DFT results

| compound | functional | remark | calculated band gap including tail states [eV] |
|---|---|---|---|
| Y0.44Si0.34Al0.22O1.67 glass | HSE | a learned potential made the glass | 5.519 |